DFT results

We ran DFT-PBE on LaPt$_{2}$Sn intermetallic [P6$_{3}$/mmc, No. 194] and found that its magnetic moment is 0.00 μB per formula unit.

We ran optB86b-vdW on manganese aluminum (MnAl) [Pm$\bar{3}$m, No. 221] (remark: another spin order may be lower) and found that its magnetic moment is 1.97 μB/formula unit.

When CaCo2AsP [I4mm] is calculated with DFT-r2SCAN, the net moment per formula unit is 1.49 μB.

When MnFe4Pt3 [Pmm2] is calculated with HSEsol (remark: not the ground state; doubtful: this method may have relaxed the cell to another structure than the given one), the net moment is 18.41 μB per formula unit.

When the hafnium tantalum titanium oxide HfTaTiO$_{6}$ [Imm2, No. 44] is calculated with LAK (remark: another spin order may be lower), the total spin moment is 1.00 μB/formula unit.

When the yttrium cobalt boride YCo$_{2}$B$_{2}$ [I4/mmm, No. 139] is calculated with DFT-r2SCAN, the magnetic moment is 0.00 μB per formula unit.

We ran r²SCAN+rVV10 on cupric sulfide (CuS) [Pbca, No. 61] and found that its total magnetic moment per formula unit is 0.00 μB.

When TiAg$_{3}$Au$_{12}$ intermetallic [P4/mmm, No. 123] is calculated with DFT-r2SCAN, the magnetic moment is 0.00 μB per formula unit.

When the niobium germanide Nb$_{5}$Ge$_{3}$ [I4/mcm, No. 140] is calculated with r²SCAN0, the net magnetic moment per formula unit is 0.49 μB.

We ran r²SCAN+rVV10 on Al(NO$_{3}$)$_{2}$F [P2$_{1}$/c, No. 14] and found that its net magnetic moment is 0.00 μB/formula unit.

We ran DFT (LDA) on VWS2Se2 [P3m1, trigonal] and found that its net magnetic moment is 0.00 μB per formula unit.

We ran DFT-r2SCAN on Ni6IrIn [Fm-3m] and found that its total magnetic moment per formula unit is 3.43 μB.